At the r2SCAN+U level, K4MnMo3O12 (space group No. 2) shows a K 3p orbital occupancy per atom of 6.0, an occupied K 3p band centre relative to the VBM of -12.47 eV, a Mn 3d orbital occupancy per atom of 5.1, an occupied Mn 3d band centre relative to the VBM of -2.27 eV, a Mo 4d orbital occupancy per atom of 3.4 and an occupied Mo 4d band centre relative to the VBM of -4.85 eV. According to HSE06, ZrIr2Au (space group No. 123) (-2% strain applied along the [001] axis) has a DOS near E_F (about ±0.2 eV) of 0.531 states/eV per atom and an average band velocity magnitude at E_F of 5.094 10⁵ m/s. According to r²SCAN, Sc4RuAu3 (space group No. 123) has a theoretical band gap with SOC of 0.00 eV. According to r²SCAN, DyCo4B (space group No. 191) has a M_tot (excl. 4f) of 4.46 μB per formula unit, a μ₀M (excl. 4f moments) of 0.71 T and a spin polarization P at E_F (%, excl. 4f moments) of -29. According to r2SCAN+rVV10, Ca2CdBr6 (space group No. 12) has an in-plane effective electron mass m*_e,∥ of 0.41 mₑ, a density of states effective mass for electrons of 0.43 mₑ, an effective density of states in the conduction band at 300 K of 7e+18 cm^-3, an energy separation to the next conduction band of 1.49 eV, an effective hole mass of 1.6 mₑ and an effective hole mass in the layer plane of 4.3 mₑ. According to HSE06, the random-alloy phase of Sc0.2Y1.8Si2O7 (space group No. 12) has a bandgap to the lowest conduction state at the zone-edge wave vector (0, 1, 0) of 6.76 eV. According to r²SCAN, BaRh2P2 (space group No. 139) has a superconducting critical temperature T_c at μ* = 0.10 of 2.8 K and a superconducting critical temperature T_c at μ* = 0.16 of 0.97 K. At the r²SCAN level, Cu12Ga3Ge (space group No. 123) shows a perceptual lightness L* of 88, a CIELAB a* of -2, a colour coordinate b* of 12 and a colour coordinate C* (CIELAB) of 12. According to r2SCAN+rVV10 shifted to the HSE06 gap, Cs4ZnH6 (space group Cm) has a photon energy hν at the 1 per micron onset of direct absorption of 3.91 eV, a theoretical absorption onset energy minus bandgap of 0.08 eV, a photon energy hν at the 10 per micron onset of direct absorption of 4.27 eV, a coefficient of direct absorption for 589 nm light of 0.00 per μm and an ideal solar cell efficiency for a 0.5 μm thick absorber with direct absorption only of 0.1 %. According to HSE06, a random alloy of ZnGa0.5Rh1.5O4 (space group Fd-3m) has a theoretical band gap E_g of 3.20 eV. At the HSE06+D3(BJ) level, C10H8Br2Cl2N2Pd (space group No. 2) (0.5 GPa) (remark: doubtful) shows a harmonic mean of the directional hole effective masses of 2.534 mₑ. According to r²SCAN, Pd2Pt3Ge2 (space group No. 12) has an ε′(633 nm) of -2.3 and a dielectric loss factor ε″ at 633 nm wavelength of 16. According to r²SCAN, cubic Mg3B7O13Br boracite has an isochoric specific heat capacity (298 K) of 0.733 J/g·K. At the r2SCAN+rVV10 level, Co2AuTa4Se12 (space group No. 12) shows a ΔH_f of -0.71 eV/atom. At the HSE06 level, ScIn2N3 (space group No. 36) shows a theoretical min. direct gap of 1.902 eV. According to r²SCAN, MnNi4Sn (space group No. 12) has an elastic modulus c46 of -7.3 GPa.